Calculations on Ga₅Sb₃N₆As₂ (space group P3m1, trigonal) with DFT (PBEsol) yield a unit-cell volume (16 atoms) of 255.1 Å³. With MACE-MPA-0 (machine-learned potential), we obtain for ScIn2GaN4 (space group Cm) a unit-cell volume of 189.4 Å³, a number of atoms in the cell of 16 and a volume per atom of 11.84 Å³. Calculations on ZrPdSn (space group P6₃mc, hexagonal) with DFT (r2SCAN) yield a volume of the unit cell (Z = 2) of 121.7 Å³ and a volume per atom of 20.28 Å³. With DFT-LDA, we obtain for Ba2ZrTiO6 (space group P4/mmm) a volume of the conventional unit cell (10 atoms) of 132.2 Å³. Calculations on Sc3AlO (space group Pm-3m) with DFT (PBEsol) yield a cell volume V of 81.85 Å³ and a number of atoms in the cell of 5. Calculations on Mo₄N₃ (space group Imm2, orthorhombic) with DFT (r2SCAN) yield a cell volume of 152.5 Å³ and a number of atoms in the cell of 14. With AM05, we obtain for SrCaNi2Ag2Si4 (space group C222) a unit cell volume (20 atoms) of 344.0 Å³. Calculations on Zr₂TiO₆ (space group P-3m1, trigonal) with DFT (PBE) yield a unit cell volume (9 atoms) of 95.36 Å³.